Task: estimate the r2SCAN meta-GGA result for the point defect Mg_i in monoclinic GaSi3C3N in Pm, #6.
Answer: interstitial magnesium binding energy -7.89 eV, insertion voltage for a single Mg atom -3.94 V, ΔV on adding one Mg atom 14.1 Å^3 and change in total magnetic moment of the cell on adding one Mg atom 0.00 μB